Computed values

- scheelite-type GeO4U: DFT-HSE06 ε_∞ 4.39, refractive index n 2.09, birefringence Δn 0.062, reflectivity below the band gap 0.125, electronic dipole polarizability 9.30 Å³ per formula unit
- AgMg2Sc2 [I4/mmm]: DFT-r2SCAN principal EFG component V_zz at the Sc site 0.06 ×10²¹ V/m², Sc quadrupolar asymmetry parameter η_Q 0.00, modulus of the scandium nuclear quadrupole coupling e²Qq/h 0.343 MHz, frequency of the uppermost Sc NQR line 0.074 MHz, principal EFG component V_zz at the Mg site -0.11 ×10²¹ V/m², Mg quadrupolar asymmetry parameter η_Q 0.00
- FeP2O7 [P21/m]: r2SCAN+U volume scaling exponent of the magnetic moment 0.01, bulk modulus 40.9 GPa
- CuRh4Sb3Sr2 [C222], point defect Au_Rh (site 1 of 3), 1 in 12: DFT-PBEsol substitutional energy 0.85 eV
- F6IrZn [P-31c]: r2SCAN shifted to the HSE06 gap zero-frequency electronic refractive index 1.70, ε_∞ 2.89, RI at 589 nm 1.73, Δn (long-wavelength limit) 0.032, double refraction for 589 nm light 0.045, direct absorption onset at α = 1 μm⁻¹ 3.22 eV
- Cr3Co3B4 [Amm2]: DFT-r2SCAN electronic density of states at the Fermi level N(E_F) 0.56 per eV per atom
- FeIr4 [C2/m], Cu substituting for Fe, 1 in 6: MACE-MPA-0 (machine-learned potential) substitutional energy 0.75 eV
- BaSi2Sr3 [Pmc2_1]: DFT-r2SCAN ε_∞ 13.6, ε_ion 15.7, refractive index n 3.69, birefringence Δn 0.236, reflectivity below the band gap 0.329, electronic dipole polarizability 40.3 Å³ per formula unit
- Co5Pd2Pt2 [C2/m]: MACE-MPA-0 (machine-learned potential) polycrystalline shear modulus in the Voigt-Reuss-Hill approximation 90.91 GPa, Young's modulus (Voigt–Reuss–Hill average) 237.3 GPa, Poisson's ratio ν_H in the Hill approximation 0.305, polycrystalline longitudinal sound velocity 5.084 km s⁻¹, shear sound speed (polycrystalline) 2.691 km s⁻¹, elastic-constant Debye temperature T_D 379.0 K
- BaF6V [C2/m]: r2SCAN+U electron effective mass along the b axis 8.6 m_0, electron eff. mass (14° off the (100) normal) 9.3 m_0, electron mass 14° off the c-axis 17 m_0
- MoOSe9Ta4 [R3m]: r2SCAN+rVV10 charge-current spin polarization P_j -25 %
- alpha-GaTe: LAK formation enthalpy -0.46 eV atom⁻¹ [experiment: formation enthalpy = -78.8 kJ/mol (298 K, calorimetry)]
- Cu2Ga4Mg [C2/m]: DFT-r2SCAN (remark: elastically unstable) C44 -2.9 GPa, C55 25.3 GPa, C66 14.7 GPa, C15 -13.2 GPa, C25 8.6 GPa, C35 -13.6 GPa
- CoIr2 [Immm]: DFT-r2SCAN local magnetic moment on Co 1.77 Bohr magnetons
- HfI6Li2 [R-3]: r2SCAN shifted to the HSE06 gap + spin-orbit coupling refractive index at 589 nm (E ⊥ c) 2.38, c-axis refractive index at 589 nm 2.36
- SnTe3Zn2 [P-3m1]: MACE-MPA-0 (machine-learned potential) polycrystalline shear modulus in the Voigt-Reuss-Hill approximation 17.93 GPa, Young's modulus (Voigt–Reuss–Hill average) 47.51 GPa, second-order elastic constant C11 66.05 GPa, second-order elastic constant C12 35.38 GPa, second-order elastic constant C13 32.90 GPa, second-order elastic constant C33 72.96 GPa